DFT results

According to r²SCAN, orthorhombic La2NiSi (space group Pmmn) has a net magnetic moment of 0.00 μB/formula unit.
At the r²SCAN level, tetragonal Cs3Sr2Cl7 (space group I4/mmm) shows a net magnetic moment of 0.00 μB/formula unit.
At the r²SCAN+rVV10 level, bismuthinite (Bi2S3) (space group Pnma) shows a net magnetic moment of 0.00 μB/formula unit.
At the r²SCAN+rVV10 level, trigonal Na2PtI6 (space group P312) shows a net magnetic moment of 0.00 μB/formula unit.